ScIrSi3 (space group I4mm); r2SCAN; interband contribution to ε2 at 0.5 eV 28; interband contribution to ε2 at 0.75 eV 36; interband contribution to ε2 at 1 eV 34; interband contribution to ε2 at 1.25 eV 27; interband contribution to ε2 at 1.5 eV 35; interband contribution to ε2 at 2 eV 31
Ca2Pt3Ga4Si (space group P-4m2); r2SCAN; interband contribution to ε2 at 3 eV 7.7; interband contribution to ε2 at 5 eV 6.7
VMoAl (space group Cmcm); r2SCAN; interband contribution to ε2 at 0.5 eV 47; interband contribution to ε2 at 0.75 eV 40; interband contribution to ε2 at 1 eV 41; interband contribution to ε2 at 1.25 eV 35; interband contribution to ε2 at 1.5 eV 34; interband contribution to ε2 at 2 eV 26
SrRhAgAs (space group P4/nmm); r2SCAN; interband contribution to ε2 at 3 eV 6.9; interband contribution to ε2 at 5 eV 4.6
ordered Ta0.5Nb0.5W7 (space group Cmmm); r2SCAN; interband contribution to ε2 at 3 eV 20; interband contribution to ε2 at 5 eV 21
Hf3ZrZn2 (space group P4/mmm); r2SCAN; interband contribution to ε2 at 3 eV 16; interband contribution to ε2 at 5 eV 7.2
Sr4CdTl3 (space group I4/mmm); r2SCAN; interband contribution to ε2 at 3 eV 4.4; interband contribution to ε2 at 5 eV 4.8
Pd5AuIn3 (space group P63/mcm); r2SCAN; interband contribution to ε2 at 3 eV 7.5; interband contribution to ε2 at 5 eV 5.9
scandium trihydride (space group Fm-3m); r2SCAN; interband contribution to ε2 at 0.5 eV 69; interband contribution to ε2 at 0.75 eV 46; interband contribution to ε2 at 1 eV 35; interband contribution to ε2 at 1.25 eV 26; interband contribution to ε2 at 1.5 eV 19; interband contribution to ε2 at 2 eV 16
Hf2Mo3Si4 (space group P21/c); r2SCAN; interband contribution to ε2 at 3 eV 14; interband contribution to ε2 at 5 eV 11
niobium gallium carbide (space group R-3m); r2SCAN; interband contribution to ε2 at 3 eV 19; interband contribution to ε2 at 5 eV 13
TiTa6W2 (space group C2/m); r2SCAN; interband contribution to ε2 at 3 eV 17; interband contribution to ε2 at 5 eV 18